Crystal & Space group & Functional & Remark & Result \\
\hline
YbCu4Ag & F-43m & DFT (r2SCAN) & - & volume of the conventional unit cell 353.0 Å³; number of atoms in the cell 24 \\
hexagonal NiFe & P-6m2, No. 187 & MACE-MPA-0 (machine-learned potential) & - & volume of the conventional unit cell 22.81 Å³; number of formula units Z 1; volume per atom 11.41 Å³ \\
cubic Cs2GeBr6 & Fm-3m, No. 225 & r2SCAN+rVV10 & - & unit cell volume (Z = 4) 1200 Å³ \\
rhombohedral Mo3Co2Cu3 & R32, No. 155 & hybrid DFT (HSE06) & doubtful: a missing or small moment may come from starting with too little spin, or none & unit cell volume (hexagonal axes, Z = 3) 310.5 Å³ \\
CaSO4 & P6222 & DFT (r2SCAN) & - & volume of the conventional unit cell 265.0 Å³; number of formula units Z 3 \\
Y3BiS4Se2 & Pm & HSE06+D3(BJ) & - & volume of the unit cell 253.1 Å³; number of atoms in the cell 10; volume per atom 25.31 Å³ \\
monoclinic W3Se5Te & Cm, No. 8 & PET-OMat-S+D3(BJ) (machine-learned potential) & - & cell volume V 375.8 Å³; number of atoms in the cell 18 \\
trigonal ordered Ta0.5Nb0.5N & P3m1, No. 156 & rSCAN & - & unit cell volume 127.3 Å³; number of atoms in the cell 12; volume per atom 10.61 Å³ \\
Cs2PoI6 & Fm-3m & DFT (PBEsol) & - & unit cell volume (36 atoms) 1609 Å³; volume per atom 44.70 Å³ \\
tetragonal Fe2PCl & P4mm, No. 99 & rev-vdW-DF2 & doubtful & cell volume V 64.47 Å³; number of atoms in the cell 4 \\
tetragonal Be4SeTe3 & P-4m2, No. 115 & DFT (PBEsol) & - & volume of the conventional unit cell 166.1 Å³; number of formula units Z 1 \\
monoclinic MnCo & Cm, No. 8 & DFT (r2SCAN) & - & cell volume (Z = 6) 146.6 Å³ \\